Calculated properties

r2SCAN meta-GGA predicts that silver trifluoride (AgF<sub>3</sub>) [P2<sub>1</sub>/c, monoclinic] has a unit-cell volume (Z = 4) of 228.2 Å³.
r2SCAN meta-GGA gives KSb<sub>2</sub> [Fd-3m, cubic] a unit-cell volume (Z = 8) of 775.9 Å³.
SevenNet-l3i5 (machine-learned potential) gives YScIn<sub>2</sub>N<sub>4</sub> [P-1, triclinic] a unit-cell volume of 210.1 Å³ and a number of formula units Z of 2.
r²SCAN+rVV10 gives Ba<sub>5</sub>GeN<sub>2</sub> [P2<sub>1</sub>/m, monoclinic] a unit-cell volume of 549.1 Å³, a number of formula units Z of 2 and a volume per atom of 34.32 Å³.
GGA-PBEsol gives MgScPt [Cmcm, orthorhombic] a unit-cell volume (Z = 4) of 219.3 Å³.
GGA-PBEsol predicts that MoSi2-type AlAu2 [I4/mmm] has a unit-cell volume (Z = 2) of 96.67 Å³ and a volume per atom of 16.11 Å³.
GGA-PBE gives RuFe<sub>2</sub>Ni [P4/mmm, tetragonal] a unit-cell volume of 49.31 Å³, a number of formula units Z of 1 and a volume per atom of 12.33 Å³.
r²SCAN+SOC predicts that Ba<sub>2</sub>Rh<sub>2</sub>Si [R-3m, rhombohedral] has a unit-cell volume (hexagonal axes) of 455.8 Å³, a number of formula units Z of 3 and a volume per atom of 30.39 Å³.
SevenNet-0 (machine-learned potential) gives KGaTe2 [I4/mcm] a unit-cell volume of 537.3 Å³ and a number of formula units Z of 4.
MACE-MPA-0 (machine-learned potential) gives Ti<sub>4</sub>ZrFe<sub>5</sub> [P4/mmm, tetragonal] a unit-cell volume of 135.2 Å³ and a number of formula units Z of 1.
r²SCAN+D4 predicts that wurtzite LiBr [P63mc] has a unit-cell volume (Z = 2) of 98.84 Å³ and a volume per atom of 24.71 Å³.
r2SCAN meta-GGA predicts that Au<sub>2</sub>Ge [Pbcn, orthorhombic] has a unit-cell volume (Z = 8) of 453.4 Å³ and a volume per atom of 18.89 Å³.
r²SCAN+rVV10 predicts that K2HgSe2 [Pbam] has a unit-cell volume of 317.5 Å³ and a number of formula units Z of 2.
r2SCAN meta-GGA gives KCuH<sub>2</sub> [Immm, orthorhombic] a unit-cell volume (Z = 4) of 251.4 Å³ and a volume per atom of 15.71 Å³.
r²SCAN+rVV10 gives Cs<sub>3</sub>AsSe<sub>4</sub> [Pnma, orthorhombic] a unit-cell volume of 1203 Å³ and a number of atoms in the cell of 32.
r2SCAN meta-GGA gives Cr<sub>3</sub>Si<sub>5</sub>B [Pmmm, orthorhombic] a unit-cell volume (Z = 4) of 393.1 Å³.